First-principles data

Hole transport in Na3LiP2O7 (C222_1) was studied in r2SCAN with spin–orbit coupling (remark: The holes are so heavy that they may hop rather than move in bands, which the calculation assumes), where its thermopower at 600 K for a doping level of 1e+18 cm⁻³ equals 820 uV/K, its thermopower at 600 K for a doping level of 1e+19 cm⁻³ equals 622 uV/K, its thermopower at 600 K for a doping level of 1e+20 cm⁻³ equals 424 uV/K and its thermopower at 600 K for a doping level of 1e+21 cm⁻³ equals 228 uV/K.

Conduction-band electrons in double perovskite Ba2HoNbO6 was studied in r2SCAN with spin–orbit coupling, where its thermopower at 600 K for a doping level of 1e+18 cm⁻³ equals -736 uV/K, its thermopower at 600 K for a doping level of 1e+19 cm⁻³ equals -538 uV/K, its thermopower at 600 K for a doping level of 1e+20 cm⁻³ equals -340 uV/K and its thermopower at 600 K for a doping level of 1e+21 cm⁻³ equals -146 uV/K.

Within HSE06 with spin–orbit coupling, conduction-band electrons in C2H3CuN4S (P2_1/c) (remark: The electrons are so heavy that they may hop rather than move in bands, which the calculation assumes) is found to have a thermopower at 600 K for a doping level of 1e+18 cm⁻³ of -799 uV/K, a thermopower at 600 K for a doping level of 1e+19 cm⁻³ of -600 uV/K, a thermopower at 600 K for a doping level of 1e+20 cm⁻³ of -402 uV/K and a thermopower at 600 K for a doping level of 1e+21 cm⁻³ of -200 uV/K.

Hole transport in Mg(ClO3)2·2H2O (P2_1/c) was studied in r2SCAN with spin–orbit coupling, where its thermopower at 600 K for a doping level of 1e+18 cm⁻³ equals 794 uV/K, its thermopower at 600 K for a doping level of 1e+19 cm⁻³ equals 596 uV/K, its thermopower at 600 K for a doping level of 1e+20 cm⁻³ equals 399 uV/K and its thermopower at 600 K for a doping level of 1e+21 cm⁻³ equals 212 uV/K.